1. Fe3Co2Ir3 (R-3m): r²SCAN+DMFT at 600 K with a fixed double counting, paramagnetic, with an assumed rate for phonons electrical resistivity ρ of the paramagnetic phase at 600 K from DMFT 55 μΩ cm, S(600 K) from paramagnetic DMFT 1 μV K⁻¹